Simulation summary

Compound  Symmetry  Functional  Remark  Result
Sc₄TiCd₅  P4/mmm  rMS-RPBEl  another spin order may be lower  net moment per formula unit 1.33 μB
Tl2CuZnF6  I4/mmm  r²SCAN  -  total magnetic moment per formula unit 0.00 μB
perovskite SrCoO₃  -  GGA-PBEsol  -  total spin moment per formula unit 2.55 μB
Ti₄Cu₅Ni  P4/mmm  GGA-PBE  another spin order may be lower  total spin moment 2.86 μB/formula unit
Mg₈SnGe₇As₁₂P₄  P1  r2SCANh  -  total spin moment 0.00 μB/formula unit
Sc₄Ir₂Pd  R-3m  r²SCAN  -  total spin moment 0.00 μB per formula unit
Na₂MoF₅  P4/mmm  TASK  not the ground state  magnetic moment per formula unit 3.00 μB
Bi(SeO3)Cl  P212121  r2SCAN+rVV10  -  M_tot 0.00 μB per formula unit
MgTiWO₆  P3  r²SCAN  -  total magnetic moment 0.00 μB/formula unit
FePdPt₂Ni₄  P-4m2  PBEsol+SOC  another spin order may be lower  M_tot 6.36 μB per formula unit
Mn2Mo3O8  P63mc  r2SCAN+U  -  magnetic moment 0.00 μB/formula unit
MgAl₂Te₄  R-3m  HSEsol  -  net moment 0.00 μB/formula unit
LaErIr₂  P4/mmm  GGA-PBEsol  4f moments left out  magnetic moment per formula unit 0.00 μB
Ti2Sn6Ge2O5  P21  r²SCAN  -  net moment 0.00 μB/formula unit
LaCoSi  P4/nmm  DFT-LDA  -  total spin moment per formula unit 0.28 μB
WSeS  P-6m2  optB86b-vdW  -  net moment per formula unit 0.00 μB
ThSbSe  P4/nmm  r2SCAN+rVV10  -  net moment per formula unit 0.00 μB
V2CoRh6  Fmmm  r²SCAN  -  total magnetic moment 1.20 μB/formula unit
Mn₃Cu₄Au₂Al₃  P-3m1  r²SCAN  -  net moment 11.85 μB/formula unit
KAcSn₂O₆  I-42m  r2SCAN+rVV10  -  net moment 0.00 μB/formula unit
TlO(OH)  R3m  r2SCAN+rVV10  -  total magnetic moment 0.00 μB/formula unit
ThSiC2  I-42d  r²SCAN  -  magnetic moment 0.00 μB/formula unit
ScTe  Fm-3m  r²SCAN  -  magnetic moment per formula unit 0.00 μB
Mg₃CdV₄F₁₆  Imm2  r2SCAN+U  the magnetic order is undecided  total magnetic moment per formula unit 0.00 μB
HgI₄  C2/c  r2SCAN+rVV10  -  net moment m per formula unit 0.00 Bohr magnetons
double perovskite La₂MgTiO₆  -  HSE  -  magnetic moment 0.00 μB/formula unit
NiMnO₃  C2/m  r²SCAN  -  magnetic moment 1.0 μB per formula unit
CsNbTe₃  P6₃/mmc  r2SCAN+rVV10  -  magnetic moment 0.00 μB/formula unit
CsCl-type RuGa  -  r2SCAN+rVV10  -  net moment 0.00 μB/formula unit
CrVO₄  Cmmm  r2SCAN+U  -  magnetic moment 3.0 μB/formula unit
Co₆Ir  R-3m  r²SCAN  -  magnetic moment per formula unit 12.44 μB
A15 Nb₃Pb  Pm-3n  SCAN  -  total spin moment 0.00 μB per formula unit